Computed values

Hf$_{5}$Ge$_{3}$ (P6$_{3}$/mcm, no. 193) by r²SCAN → mean linear CTE at 300 K 7.8 ppm/K, mean α$_{L}$ (300–1000 K) 8.2 ppm/K, fully quasi-harmonic thermal expansion coefficient at 300 K 8.2 ppm/K, average Gruneisen parameter at 300 K 1.56, (∂P/∂T)_V at 300 K 3.3 MPa/K, zero-point volume expansion 0.26 % of volume